Compound, Space group, System, expt., Theory, Result
(001)-oriented tetragonal Cl4 Sr1 Zn1 surface, I4_1/a, 7.1 Å film, -, SG4, calculated smallest direct gap 4.523 eV
glaserite K3Na(SO4)2, -, -, "refractive index 1.491 (glaserite, at 589 nm, in the basal plane), size of the birefringence 0.006 (glaserite)", r²SCAN, high-frequency dielectric constant 2.27; lattice contribution to the static dielectric constant 5.10; index of refraction (n) 1.51; birefringence Δn 0.013; reflectance R (hν < E_g) 0.041; electronic polarizability α_e 14.4 Å³ per formula unit